Computed values

With PBE, we obtain for rhombohedral AlGaO₃ (R3) a unit-cell volume (hexagonal axes) of 564.9 Å³ and a number of atoms in the cell of 60.
Calculations on trigonal N₅Si₂Ti₂ (P3̄m1) with r2SCAN+rVV10 yield a conventional cell volume (Z = 1) of 90.27 Å³ and a volume per atom of 10.03 Å³.
With r²SCAN, we obtain for Zr2PdLi3Al2 (P3m1) a volume of the conventional unit cell of 135.0 Å³, a number of formula units Z of 1 and a volume per atom of 16.87 Å³.
With r2SCAN+rVV10, we obtain for ZrTaZn4 (F-43m) a conventional cell volume (24 atoms) of 368.0 Å³.